Calculated properties

CsTa(PO4)2 (P-3m1) | DFT-r2SCAN | total magnetic moment 0.00 μB/formula unit